DFT results

With r²SCAN, we obtain for monoclinic PtAuTeO6 (space group C2/c) a compression modulus of 118 GPa.
With r²SCAN, we obtain for YZr9O20 (space group P1) a compression modulus of 167 GPa.
Calculations on orthorhombic BaCa2Ga2Ge2 (space group Immm) with r²SCAN yield a compression modulus of 49 GPa.
Calculations on cubic ZrMoZn4 (space group F-43m) with SevenNet-0 (machine-learned potential) yield a compression modulus of 129 GPa.
With r²SCAN, we obtain for cubic Zr2FeIr (space group Fm-3m) a compression modulus of 168 GPa.
With r²SCAN, we obtain for tetragonal CeOsSi3 (space group I4mm) a compression modulus of 123 GPa.
Calculations on Sc3Zn7Al2 (space group R-3m) with r²SCAN yield a compression modulus of 92 GPa.
With r2SCAN+rVV10, we obtain for Zn2Sn2As3P (space group C2) a compression modulus of 68 GPa.
Calculations on SrZn2 (space group P63/mmc) with r²SCAN yield a compression modulus of 41 GPa.
With r²SCAN, we obtain for tetragonal La2IrPdC (space group P4/mmm) a compression modulus of 109 GPa.
With r²SCAN, we obtain for orthorhombic CePtAl2 (space group Cmcm) a compression modulus of 83 GPa.
With r²SCAN, we obtain for orthorhombic BaYb2O4 (space group Pnma) a compression modulus of 130 GPa.
Calculations on orthorhombic K2TbCl5 (space group Pnma) with r²SCAN yield a compression modulus of 22 GPa.
Calculations on tetragonal In2SiS (space group P-4m2) with LDA yield a compression modulus of 57 GPa.
With LDA, we obtain for cubic MgHf3N (space group Pm-3m) a compression modulus of 157 GPa.
With PET-OMAD-S+D3(BJ) (machine-learned potential), we obtain for tetragonal BeCdHg2Te4 (space group P-42m) a compression modulus of 50 GPa.